[DFT (PBEsol)] hexagonal WMo2CrN4 [P-6m2]: elastic stiffness constant C33 = 813.7 GPa, elastic stiffness constant C44 = 222.2 GPa, VRH Poisson's ratio = 0.245, polycrystalline longitudinal elastic wave velocity vl = 8.008 km/s, aggregate shear-wave velocity VS = 4.653 km/s, Debye temperature ΘD from the average sound velocity = 728.4 K